compound; symmetry; case; method; result
Hf6CNO; P312, no. 149; -4.5% uniaxial strain along [1-100], other dimensions held; PET-OMAD-S (machine-learned potential); lowest zone-center optical phonon frequency (negative if imaginary) 97.53 cm-1
Ni12Fe3Ge; P4/mmm, no. 123; -; DFT (r2SCAN); "shear modulus G 103 GPa; Young's modulus E 265 GPa; Poisson's ratio σ 0.29; crystallographic density D_x 8.98 g/cm^3; bulk modulus 211 GPa; elastic anisotropy (universal index) 0.70"